Y2RhSi3 in P6/mmm by r2SCAN => mean Bader charge (Y) 1.74 e, mean Bader charge (Rh) -1.55 e, mean Bader charge (Si) -0.64 e
N5 Zr6 in C2/m, #12 by r2SCAN => electrons per atom (filled shells, Zr 4d) 2.6, band centre from the Fermi level (filled shells, Zr 4d) -3.62 eV, electrons per atom (filled shells, N 2p) 4.1, band centre from the Fermi level (filled shells, N 2p) -5.35 eV
Mg5 Se4 Te1 in I-4m2, #119 by r2SCAN+rVV10 => bulk over shear modulus 2.98, longitudinal sound speed 4.50 km/s, transverse sound speed 2.17 km/s, mean sound speed 2.44 km/s, Debye temperature 241 K, minimum lattice thermal conductivity 0.54 W/(m K)
BaBi2Nb2O9 in I4/mmm by HSEsol (remark: without LO-TO splitting) => top optical phonon 827 cm-1